RaAu2(SO4)4 (space group C2/m) / DFT-r2SCAN / energy above the convex hull: 0.0 meV per atom / atomization energy per atom: 4.21 eV per atom / ρ_calc: 4.23 g/cm³ / DFT+SOC formation energy: -1.365 eV per atom